Calculated properties

Cd4Te3S (Pmm2), Cd vacancy, site 1b at 0 0.5 0.06 / r2SCAN+rVV10 with HSE06 band edges / number of unpaired electrons (q = 0): 0.00 / number of unpaired electrons (q = -1): 1 / number of unpaired electrons (q = -2): 0.00
brannerite-type cadmium metavanadate (#12), $\mathrm{Cl_{O}}$ defect, site 4i at 0.33 0 0.87 / r2SCAN with HSE06 band edges (remark: further charges may be stable) / number of unpaired electrons (q = +1): 0.00 / number of unpaired electrons (q = 0): 1